DFT results

MACE-MPA-0 (machine-learned potential) gives Cu3Mg2Pt [R-3m] a unit cell volume (hexagonal axes, Z = 3) of 271.5 Å³.
PBEsol predicts that Al3AsGaP2Sb [Amm2] has a volume of the conventional unit cell (16 atoms) of 368.0 Å³.
PBEsol predicts that Ge2O8SiZr [P2/m] has a unit cell volume of 118.0 Å³, a number of formula units Z of 1 and a volume per atom of 9.835 Å³.
PET-MAD-S 1.6 (machine-learned potential) predicts that InSb [P4/mmm] has a unit-cell volume of 57.23 Å³, a number of formula units Z of 1 and a volume per atom of 28.62 Å³.
PBE predicts that AlMn3Zn2 [P4/mmm] has a cell volume V of 80.72 Å³, a number of atoms in the cell of 6 and a volume per atom of 13.45 Å³.
PBEsol predicts that MnP-type GeNi has a unit-cell volume of 104.9 Å³ and a number of formula units Z of 4.
r²SCAN predicts that N39Ti30W7 [P-31m] has a unit cell volume of 737.2 Å³ and a number of atoms in the cell of 76.
PBEsol gives AlO3Si [P-31m] a cell volume of 113.6 Å³ and a number of atoms in the cell of 10.